Computed values

## Be2 Ca1 P2 in P-3m1, no. 164
r²SCAN+rVV10 results
volume of the conventional unit cell: 79.55 Å³
number of formula units Z: 1

## Ca2 Hg1 Sb1 in Amm2, no. 38
r²SCAN+rVV10 results
volume of the conventional unit cell: 230.3 Å³
number of atoms in the cell: 8